With r²SCAN+U+rVV10, we obtain for Cs3LiCr2Br9 (#164) a theoretical electronic band gap of 0.18 eV.
With DFT-HSE06, we obtain for Cu2SiS2Te (#44) (at 4 GPa) a theoretical electronic band gap of 1.59 eV.
With AM05, we obtain for Cu3Te2 (#99) a theoretical electronic band gap of 0.00 eV.
Calculations on Sr8GeSi7P16 (I-4) with DFT-HSE06 yield a theoretical electronic band gap of 1.86 eV.
Calculations on MgZnInAl2 (#107) with HSEsol yield a theoretical electronic band gap of 0.00 eV.
With DFT-HSE06, we obtain for Cd2MnO3 (#186) (remark: not the ground state) a theoretical electronic band gap of 0.00 eV.
Calculations on the (101) surface of V4Ru4Ir5 (I4/m) (10.5 Å film) with DFT-HSE06 yield a theoretical electronic band gap of 0.00 eV.
With DFT-HSE06, we obtain for PbHgSe2 (#123) a theoretical electronic band gap of 0.00 eV.